Sr6Zn5 [Immm, #71]
functional: r2SCAN
elastic shear modulus: 16.0 GPa
Young's modulus E: 39.2 GPa
Poisson ratio (ν): 0.23
density: 4.02 g/cc
bulk modulus: 24.2 GPa
universal anisotropy factor AU: 0.08

Ba2ZnS3 [Pnma]
functional: r2SCAN
elastic shear modulus: 27 GPa
Young's modulus E: 68 GPa

NbRuRhIr [Pmmm, #47]
functional: r2SCAN
elastic shear modulus: 174 GPa
Young's modulus E: 438 GPa
Poisson ratio (ν): 0.26
density: 13.9 g/cc
bulk modulus: 301 GPa
universal anisotropy factor AU: 0.53

SrSnS2 [Pmn21, #31]
functional: r²SCAN+rVV10
elastic shear modulus: 26.9 GPa
Young's modulus E: 68.0 GPa
Poisson ratio (ν): 0.27
density: 4.29 g/cc
bulk modulus: 47.9 GPa
universal anisotropy factor AU: 1.5

Ba3ZrMo2O9 [C2, #5]
functional: r²SCAN+U
elastic shear modulus: 97 GPa
Young's modulus E: 243 GPa

LaYCo2Si4 [Amm2, #38]
functional: r2SCAN
elastic shear modulus: 64.0 GPa
Young's modulus E: 163 GPa
Poisson ratio (ν): 0.27
density: 5.59 g/cc
bulk modulus: 119 GPa
universal anisotropy factor AU: 0.21

Ti4MnCo [P4/mmm]
functional: r2SCAN
elastic shear modulus: 62.1 GPa
Young's modulus E: 157 GPa
Poisson ratio (ν): 0.26
density: 5.50 g/cc
bulk modulus: 109 GPa
universal anisotropy factor AU: 0.84

GeP2Se6 [R3, #146]
functional: r²SCAN+rVV10
elastic shear modulus: 15.8 GPa
Young's modulus E: 38.7 GPa
Poisson ratio (ν): 0.23
density: 4.53 g/cc
bulk modulus: 20.7 GPa
universal anisotropy factor AU: 3.6

YAu2Ga3 [C2/m, #12]
functional: r2SCAN
elastic shear modulus: 28.8 GPa
Young's modulus E: 78.4 GPa
Poisson ratio (ν): 0.36
density: 10 g/cc
bulk modulus: 92.8 GPa
universal anisotropy factor AU: 0.98

Ca5As3F [I4/mcm, #140]
functional: r2SCAN
elastic shear modulus: 32.1 GPa
Young's modulus E: 79.5 GPa
Poisson ratio (ν): 0.24
density: 3.43 g/cc
bulk modulus: 50.4 GPa
universal anisotropy factor AU: 0.18

KSmP4O12 [C2/c, #15]
functional: r2SCAN
elastic shear modulus: 29.6 GPa
Young's modulus E: 68.9 GPa
Poisson ratio (ν): 0.16
density: 3.48 g/cc
bulk modulus: 32.9 GPa
universal anisotropy factor AU: 0.54

SrAu2GaAl [P4/nmm, #129]
functional: r2SCAN
elastic shear modulus: 24.1 GPa
Young's modulus E: 65.5 GPa
Poisson ratio (ν): 0.36
density: 9.01 g/cc
bulk modulus: 78.0 GPa
universal anisotropy factor AU: 0.73

Ca3Pt8Au [R3m, #160]
functional: r2SCAN
elastic shear modulus: 65.5 GPa
Young's modulus E: 172 GPa
Poisson ratio (ν): 0.32
density: 14.3 g/cc
bulk modulus: 156 GPa
universal anisotropy factor AU: 0.28

C13H10BrNO2 [P-1, #2]
functional: r²SCAN+rVV10
elastic shear modulus: 5.3 GPa
Young's modulus E: 13.9 GPa
Poisson ratio (ν): 0.31
density: 1.75 g/cc
bulk modulus: 11.8 GPa
universal anisotropy factor AU: 2.2

Ca5LaIn6 [Cmmm, #65]
functional: r2SCAN
elastic shear modulus: 22.3 GPa
Young's modulus E: 56.5 GPa
Poisson ratio (ν): 0.27
density: 4.94 g/cc
bulk modulus: 40.3 GPa
universal anisotropy factor AU: 2.9

Ti2Bi [I4/mmm, #139]
functional: r2SCAN
elastic shear modulus: 34 GPa
Young's modulus E: 89 GPa

HfZrSi [Ima2, #46]
functional: r2SCAN
elastic shear modulus: 103 GPa
Young's modulus E: 247 GPa
Poisson ratio (ν): 0.20
density: 8.69 g/cc
bulk modulus: 140 GPa
universal anisotropy factor AU: 0.11

NiInGa2 [Cmcm]
functional: r2SCAN
elastic shear modulus: 44.9 GPa
Young's modulus E: 117 GPa
Poisson ratio (ν): 0.30
density: 7.99 g/cc
bulk modulus: 97.8 GPa
universal anisotropy factor AU: 0.87

Mg3HfZr3 [P63/m, #176]
functional: r2SCAN
elastic shear modulus: 40.4 GPa
Young's modulus E: 102 GPa
Poisson ratio (ν): 0.27
density: 5.54 g/cc
bulk modulus: 72.7 GPa
universal anisotropy factor AU: 0.10

LaRuGa2 [Pnma]
functional: r²SCAN+rVV10
elastic shear modulus: 42 GPa
Young's modulus E: 112 GPa

zirconium tritelluride (ZrTe3) [P21/m, #11]
functional: r²SCAN+rVV10
elastic shear modulus: 19 GPa
Young's modulus E: 48 GPa

SnAsTe3 [P21/m, #11]
functional: r²SCAN+rVV10
elastic shear modulus: 11.7 GPa
Young's modulus E: 31.1 GPa
Poisson ratio (ν): 0.32
density: 6.14 g/cc
bulk modulus: 27.9 GPa
universal anisotropy factor AU: 2.8

Ba2YGaTe5 [Cmc21]
functional: r²SCAN+rVV10
elastic shear modulus: 17.1 GPa
Young's modulus E: 43.6 GPa
Poisson ratio (ν): 0.28
density: 5.58 g/cc
bulk modulus: 31.9 GPa
universal anisotropy factor AU: 1.1

D03-ordered Fe3Co
functional: r2SCAN
elastic shear modulus: 100 GPa
Young's modulus E: 258 GPa